| Compound | Space group | System | Method | Result |
|---|---|---|---|---|
| LiInAlBr5 | C2/c | - | r²SCAN+rVV10 | calculated minimum vertical gap between the valence and conduction bands 3.67 eV |
| cubic K2SiF6(111)/rhombohedral In6WO12(0001) heterostructure | - | - | r²SCAN+rVV10 with HSE06 band edges | valence band discontinuity ΔE_v (positive if higher in the film) -2.14 eV; conduction band discontinuity ΔE_c (positive if higher in the film) 4.34 eV |
| Ba2LaCrO6 | C2/m | - | r²SCAN+U | first-neighbor distance r(Cr–O) 1.86 Å; first-neighbor distance r(La–O) 2.34 Å; first-neighbor distance r(Ba–O) 2.82 Å |
| Ga2SbZr5 | I4/mcm, no. 140 | - | r²SCAN | N(E_F) including spin-orbit coupling 0.95 per eV per atom |
| LiS2Sc | R-3m, no. 166 | at 300 K | r²SCAN | 50% thermal conductivity accumulation frequency 111 cm^-1; 90% thermal conductivity accumulation frequency 276 cm^-1 |
| BaFe5O15Sr4 | P4/mmm, no. 123 | - | r²SCAN+U | avg. on-site spring constant k of Ba 153 N/m; avg. on-site spring constant k of Sr 100 N/m; avg. on-site spring constant k of Fe 269 N/m; avg. on-site spring constant k of O 110 N/m |
| tetragonal SnO2(110) grown on hexagonal ZnO(10-10) | - | - | r²SCAN+rVV10 | interfacial work of separation 1.20 J/m2; minimum atom–atom distance between film and substrate 1.91 Å; interfacial dipole shift 0.64 eV |
| zinc-blende InP | F-43m | +6.75% shear strain between [001] and [110] | HSE06 | mean distance to the closest neighbouring atom 2.529 Å; shortest P–X distance (X in the first shell) 2.529 Å; maximum first-shell P–neighbour separation r_max 2.586 Å |
| B2CEuNi2 | I4/mmm, no. 139 | - | r²SCAN | number of electrons in occupied 5d states per Eu atom 1.8; Eu 5d-band center vs. E_F (occupied states) -4.28 eV; number of electrons in occupied 4f states per Eu atom 6.7; Eu 4f-band center vs. E_F (occupied states) -0.47 eV; number of electrons in occupied 3d states per Ni atom 8.8; Ni 3d-band center vs. E_F (occupied states) -2.33 eV |
| Bi2CaIn2 | Cmcm, no. 63 | - | r²SCAN+rVV10 | reflectance dip wavelength 420 nm; reflectivity at the dip wavelength 66 % |
| BaCd2Sb2 | Fmmm, no. 69 | - | SCAN | DOS within ~0.4 eV of E_F 0.090 states/eV per atom |
| AgBa2In2 | C2/m, no. 12 | - | r²SCAN | ε_2 at 0.5 eV excluding the intraband (Drude) term 55; ε_2 at 0.75 eV excluding the intraband (Drude) term 38; ε_2 at 1 eV excluding the intraband (Drude) term 28; ε_2 at 1.25 eV excluding the intraband (Drude) term 21; ε_2 at 1.5 eV excluding the intraband (Drude) term 17; ε_2 at 2 eV excluding the intraband (Drude) term 13 |